DFT results

## Tl4VF7 [C2/m]
r²SCAN+U results
unit cell volume (Z = 2): 465.8 Å³

## RbSnTe2 [I4/mcm]
r2SCAN results
unit cell volume: 602.4 Å³
number of formula units Z: 4
volume per atom: 37.65 Å³

## orthoferrite YbFeO3 [Pnma]
PBE+U results
unit cell volume: 227.8 Å³
number of atoms in the cell: 20

## Cd2HgBe2Se5 [R3m]
PBEsol results
unit cell volume (hexagonal axes): 704.3 Å³
number of atoms in the cell: 30

## InGe2Te3 [P-3m1]
r2SCAN results
unit cell volume: 166.1 Å³
number of formula units Z: 1

## Cs3TlPb4 [Pmmn]
r2SCAN results
unit cell volume: 802.1 Å³
number of formula units Z: 2

## FeScF5 [P21/c]
r²SCAN+U results
unit cell volume (Z = 4): 402.4 Å³

## Sm3IrIn5 [P-62m]
r2SCAN results
unit cell volume (Z = 1): 223.6 Å³

## InIrO [P-3]
r2SCAN results
unit cell volume (72 atoms): 1056 Å³

## SrCa7 [P-6m2]
LDA results
unit cell volume: 309.9 Å³
number of atoms in the cell: 8
volume per atom: 38.73 Å³

## Ti2PdCoZn2In2 [P-4m2]
r²SCAN+rVV10 results
unit cell volume: 122.9 Å³
number of atoms in the cell: 8

## ZnSiAs2 [R3m]
PET-OMat-S (machine-learned potential) results
unit cell volume (hexagonal axes, 12 atoms): 271.2 Å³

## CeTh2P2N2 [R-3m]
r2SCAN results
unit cell volume (hexagonal axes): 443.3 Å³
number of formula units Z: 3

## Ta3SiN4 [Pm-3m]
r2SCAN results
unit cell volume: 84.72 Å³
number of formula units Z: 1

## YNiZn4 [P-6m2]
MACE-MPA-0 (machine-learned potential) results
unit cell volume: 95.97 Å³
number of atoms in the cell: 6

## CaPtO3 [P6322]
HSE06 results
unit cell volume: 137.7 Å³
number of formula units Z: 2

## FeRu [Pm-3m]
r2SCAN results
unit cell volume (Z = 1): 25.96 Å³

## 2H-SiC
Tersoff (force field) results
unit cell volume: 40.34 Å³
number of atoms in the cell: 4

## MgZnGeSiO6 [Cc]
MACE-MPA-0+D3(BJ) (machine-learned potential) results
unit cell volume: 448.3 Å³
number of formula units Z: 4

## Li6MgTe4 [Cmcm]
r²SCAN+rVV10 results
unit cell volume (Z = 4): 1102 Å³

## Ti3Mn2Fe [P4/mmm]
r2SCAN results
remark: doubtful
unit cell volume: 82.12 Å³
number of atoms in the cell: 6

## ZrTi5N4O6 [Cm]
MACE-MPA-0+D3(BJ) (machine-learned potential) results
unit cell volume: 383.9 Å³
number of formula units Z: 2

## LiGa3 [Pm-3m]
MACE-MPA-0 (machine-learned potential) results
unit cell volume (4 atoms): 67.90 Å³

## MgZn5Se6 [P3m1]
MACE-MPA-0+D3(BJ) (machine-learned potential) results
unit cell volume (Z = 1): 281.3 Å³
volume per atom: 23.44 Å³

## GeIrF6 [R-3]
r2SCAN results
unit cell volume (hexagonal axes): 308.0 Å³
number of formula units Z: 3

## MoRu3 [P63/mmc]
MS0 results
unit cell volume: 110.9 Å³
number of formula units Z: 2

## TmMn6Sn4Ge2 [P6/mmm]
PBE results
unit cell volume: 214.2 Å³
number of formula units Z: 1

## C16H4F6P2Te2 [P-1]
HSE06+D3(BJ) results
unit cell volume: 399.2 Å³
number of atoms in the cell: 30

## VNb2CN2 [P-3m1]
PBE results
unit cell volume: 61.93 Å³
number of formula units Z: 1

## Co4Ni5 [I4/mmm]
MACE-MPA-0 (machine-learned potential) results
unit cell volume (18 atoms): 197.5 Å³

## AgInSiTe4 [I-4]
r2SCAN results
unit cell volume: 455.3 Å³
number of formula units Z: 2

## Sr2AgAl [Fm-3m]
r2SCAN results
unit cell volume: 488.7 Å³
number of formula units Z: 4